## Be2TeSe (P-4m2)
PBEsol results
unit cell volume: 77.81 Å³
number of formula units Z: 1

## Si2CGe (Pmn2_1)
PET-OMAD-S (machine-learned potential) results
unit cell volume (8 atoms): 117.4 Å³
volume per atom: 14.68 Å³

## PbC2O4 (lead(II) oxalate) (C2/c)
rev-vdW-DF2 results
unit cell volume (28 atoms): 373.3 Å³

## ReTe2 (rhenium ditelluride) (P-6m2)
r2SCAN+rVV10 results
unit cell volume: 246.6 Å³
number of formula units Z: 3
volume per atom: 27.40 Å³

## Ir2Cu2Pd (R-3m)
r2SCAN results
cell volume (hexagonal axes, Z = 3): 201.6 Å³

## TaMoCSn (Pmm2)
PET-OMAD-S (machine-learned potential) results
unit cell volume (Z = 1): 70.95 Å³

## 4H-Cu (P63/mmc)
r2SCAN results
unit cell volume (4 atoms): 45.79 Å³

## Ti3SiC2 (titanium carbosilicide) (P6_3/mmc)
B3LYP results
unit cell volume: 145.8 Å³
number of formula units Z: 2